When NiPd4Pt2 (Cmmm) is calculated with DFT-r2SCAN, the ε2 at 3 eV excluding the intraband (Drude) term is 10 and the ε2 at 5 eV excluding the intraband (Drude) term is 4.6.